| compound | space group | theory | result |
|---|---|---|---|
| rhombohedral Ga2 Se1 Te1 | R3m | PET-OMAD-S+D3(BJ) (machine-learned potential) | unit cell volume (hexagonal axes) 304.6 Å³; number of formula units Z 3 |
| TaNbCo6 | P-6m2 | PET-MAD-S 1.6 (machine-learned potential) | unit cell volume 93.52 Å³; number of formula units Z 1 |
| hexagonal Au1 Ge1 Lu1 | P63mc | MACE-MPA-0 (machine-learned potential) | unit cell volume 121.4 Å³; number of formula units Z 2; volume per atom 20.24 Å³ |
| hexagonal P1 Rb1 Zn1 | P63/mmc | r²SCAN+D4 | unit cell volume 155.0 Å³; number of atoms in the cell 6 |
| trigonal Al1 As2 In2 N1 | P-3m1 | OFR2 | unit cell volume (Z = 1) 106.1 Å³ |
| trigonal B2 Ni3 Pd9 | P-3m1 | DFT-r2SCAN | unit cell volume (14 atoms) 192.5 Å³ |
| rhombohedral Sb | R-3m | DFT-PBEsol | unit cell volume (hexagonal axes) 179.2 Å³; number of atoms in the cell 6 |
| tetragonal Ba1 O6 Sn1 Sr1 Zr1 | P4/mmm | rigid-ion Morse (force field) | unit cell volume 283.8 Å³; number of formula units Z 2 |
| CrFe2Te4 | C2/m | DFT-PBEsol | unit cell volume (Z = 2) 274.0 Å³ |
| orthorhombic In3 S4 Sb1 | Pnma | DFT-r2SCAN | unit cell volume (Z = 4) 802.9 Å³ |
| orthorhombic I4 In3 Rb1 | Cmmm | WC | unit cell volume 664.2 Å³; number of formula units Z 2 |
| tetragonal Pt1 Sr2 Zn1 | P4/mmm | DFT-r2SCAN | unit cell volume (Z = 1) 106.7 Å³; volume per atom 26.69 Å³ |
| α-Na2MgPb | - | DFT-r2SCAN | unit cell volume 227.6 Å³; number of atoms in the cell 8 |
| orthorhombic ordered In0.5Ga0.5As | Pmm2 | DFT (LDA) | unit cell volume 99.43 Å³; number of atoms in the cell 4; volume per atom 24.86 Å³ |
| cubic ordered InSb0.25P0.75 | P-43m | DFT-PBEsol | unit cell volume (8 atoms) 220.5 Å³ |
| monoclinic Ca1 I4 Li1 Rb1 | P21/m | r²SCAN+rVV10 | unit cell volume 537.2 Å³; number of atoms in the cell 14 |